C$_{17}$H$_{20}$N$_{2}$O (P1) | r2SCAN+rVV10 | distance to the next valence band 0.92 eV
ZnFeRhO$_{4}$ (Imma) | r2SCAN+U and HSE06 | static dielectric constant 13
AgCuF6Hg (P42nm) | DFT (r2SCAN) | calculated band gap 0.3 eV
Hf$_{3}$Pd$_{2}$Zn$_{3}$ (P$\bar{6}$2m) | DFT (r2SCAN) | formation energy -0.4 eV per atom